First-principles data

With r2SCAN, we obtain for a (1 1 0)-oriented Ag1 Mn4 O8 surface (I4/m) (half a layer of Ag termination above O) a surface energy of 0.8 J/m².

Calculations on the (100) surface of HfWO4 (P21/c) with r2SCAN yield a surface energy of 1.7 J/m².

Calculations on a (1 0 1)-oriented Ca1 Co2 Ni2 surface (I4/mmm) with r2SCAN yield a surface energy of 1.4 J/m².

Calculations on a (1 -1 0)-oriented Ca2 O6 Sc1 Ta1 surface (P-1) with r2SCAN yield a surface energy of 1.4 J/m².